Calculated properties

monoclinic HfGeSiN4 (Pm) was studied in DFT (PBEsol), where its volume of the conventional unit cell (Z = 2) equals 177.5 Å³ and its volume per atom equals 12.68 Å³.
Within r²SCAN+rVV10, hexagonal WVS2Te2 (P-6m2) is found to have a volume of the conventional unit cell (Z = 1) of 128.7 Å³.